First-principles data

| Crystal | Symmetry | Theory | Remark | Magnetic moment [μB/formula unit] |
|---|---|---|---|---|
| SbS7F48 | Im-3m | rev-vdW-DF2 | the magnetic order is undecided | 0.98 |
| As4TeSe2 | No. 8 | r2SCAN+rVV10 | - | 0.00 |
| RhTe3 (rhodium telluride) | No. 12 | LDA | - | 0.00 |
| LiNbO3-type lithium metatantalate | - | HSE06 | - | 0.00 |
| Zr3Ni | Cmcm | r2SCAN | - | 0.00 |
| SrLaNi2N2 (strontium lanthanum nickel nitride) | No. 115 | r2SCAN | - | 1.01 |
| Sm6TaO12 | R-3 | TM | another spin order may be lower | 29.00 |
| Zr2Ge (zirconium germanide) | No. 140 | r2SCAN | - | 0.00 |
| CuCrTe2 (copper chromium telluride) | No. 166 | HSE06 | another spin order may be lower | 3.0 |
| Zn2Ge2SbP3 | C2 | r2SCAN | - | 0.00 |
| gupeiite (triiron silicide) | - | r2SCAN | - | 6.55 |
| WAs2O7 | P1 | r2SCAN+U | - | 0.00 |